Compound  Space group  Functional  Result
ScGaCo2  I4/mmm  r²SCAN  cell volume (Z = 2) 103.0 Å³
Cd5Zr2S4Cl10  P-3m1, #164  HSE06+D3  volume of the conventional unit cell 494.1 Å³; number of atoms in the cell 21; volume per atom 23.53 Å³
Sc5As2P2  Cmce, #64  r²SCAN  volume of the conventional unit cell 679.3 Å³; number of formula units Z 4
CaAuInGa  Cmc21, #36  GGA-PBEsol  volume of the unit cell (16 atoms) 338.4 Å³; volume per atom 21.15 Å³
Sn3MoO6  P21, #4  r²SCAN+rVV10  volume of the unit cell (20 atoms) 316.0 Å³
NaLi3Nb4O12  R3, #146  GGA-PBEsol  cell volume (hexagonal axes, 60 atoms) 656.2 Å³
Lu2Ti2O7  C2/m, #12  GGA-PBEsol  cell volume V (22 atoms) 309.0 Å³; volume per atom 14.05 Å³
zircon-type ScVO4  -  GGA-PBEsol  volume of the unit cell (Z = 4) 278.5 Å³
WReB2  I41md  r²SCAN  conventional cell volume 162.7 Å³; number of formula units Z 4
CdAsP  I212121, #24  PET-OMAD-S (machine-learned potential)  cell volume 278.1 Å³; number of formula units Z 4
tetragonal SnO  -  PET-OMat (a learned potential that was trained on PBE), at its own relaxed structure and not DFT's  unit cell volume (4 atoms) 74.56 Å³
Li2ZnBr4  Pmn21, #31  r²SCAN+rVV10  unit cell volume (Z = 2) 371.8 Å³